OsSi(100) (P2₁3)/SrY₂O₄(001) (Pnma) stack
functional: r2SCAN+rVV10
work of separation: 1.67 J/m²
shortest distance across: 1.68 Å
interface dipole: 1.40 eV

CsFeIrO₆ (P312)
functional: HSE06
calculated band gap: 0.77 eV

AgHg₂GaS₄ (I-42m), mercury on the gallium site (Hg_Ga), in the growth that favours it most
functional: r2SCAN with HSE06 band edges
formation energy with Fermi level at valence band top (charge +1): 0.73 eV
formation energy with Fermi level at valence band top (charge -1): 1.45 eV

zirconium fluoride (P2₁/c), zirconium-site antimony (Sb_Zr)
functional: r2SCAN with HSE06 band edges
zero phonon line (hole capture at charge -1): 4.11 eV
relaxation energy (hole capture at charge -1): 1.60 eV
mean phonon energy (hole capture at charge -1): 62 meV
lower bound on the Huang Rhys factor (hole capture at charge -1): 25.6
classical barrier to nonradiative capture (hole capture at charge -1): 0.99 eV
emission peak if radiative (hole capture at charge -1): 2.51 eV

C15 LuFe₂ (Fd-3m), (110) surface, terminated by half a layer of Fe, with LuFe beneath
functional: r2SCAN
tensile surface stress averaged over directions: 0.7 N/m

TiHg (P4/nmm)
functional: r2SCAN
magnetic moment: 0.26 μB/atom

CsRbNa₂Cd₂O₄ (C2), -2.4% biaxial strain in the (001) plane
functional: HSE06
calculated band gap: 2.68 eV

CsSiTe₃ (Cc)
functional: r2SCAN+rVV10
gap slope with pressure: -123 meV/GPa
calculated gap slope with log volume: 1.73 eV
calculated least direct gap slope with log volume: 1.73 eV
hydrostatic bulk modulus: 14.1 GPa